tetragonal MoPt9Al2 [P4/mmm, #123]
functional: r²SCAN with spin–orbit coupling
MAE density: 0.41 MJ/m³
MAE: 0.46 meV per magnetic atom